Calculated properties

Ag5In (R3m), Zn substituting for In, 1 in 4 by DFT-HSE06 (remark: doubtful) -> D(E) averaged from about 0.4 eV below to about 0.4 eV above E_F 0.236 states/eV per atom
monoclinic Nb6C5 (C2/m, no. 12), vanadium atom occupying a Nb lattice site (site 1 of 2), 1 out of 18 by r2SCAN+SOC -> D(E) averaged from about 0.4 eV below to about 0.4 eV above E_F 0.354 states/eV per atom
zirconium copper aluminum germanide Zr3CuAl3Ge2 (P-62m, no. 189), Ga atom occupying a Ge lattice site, 1 out of 6 by vdW-DF3-opt2 -> D(E) averaged from about 0.4 eV below to about 0.4 eV above E_F 0.392 states/eV per atom
Fe5NiB6 (Amm2), Se substituting for B (site 1 of 4), 1 in 18 by N12 -> D(E) averaged from about 0.4 eV below to about 0.4 eV above E_F 0.676 states/eV per atom, spin polarization near the Fermi level -19.72 %, cell spin magnetic moment 7.955 μ_B, largest local spin magnetic moment μ_spin 0.696 μ_B